Simulation summary

formula, space group, method, result
CaB6, Pm-3m, r2SCAN+D3(BJ), unit cell volume (7 atoms) 70.16 Å³
Nb3Mo3Rh2, "R32, no. 155", PBE, cell volume V (hexagonal axes) 391.4 Å³; number of formula units Z 3
C4O2N10, P21/c, r2SCAN+rVV10, unit cell volume (Z = 2) 399.4 Å³
Sc2GaN3, I4/mmm, PBEsol, unit-cell volume (12 atoms) 128.0 Å³
Zr3FeCo8, "P-4m2, no. 115", r2SCAN, unit-cell volume (12 atoms) 160.7 Å³
Be2BPN4, "Pc, no. 7", HSE06, conventional cell volume 115.0 Å³; number of atoms in the cell 16; volume per atom 7.190 Å³
ordered Si0.5Sn0.5, "Pmma, no. 51", PBE, cell volume 110.8 Å³; number of atoms in the cell 4
chalcopyrite-type CuPN2, -, r2SCAN, volume of the conventional unit cell (16 atoms) 152.6 Å³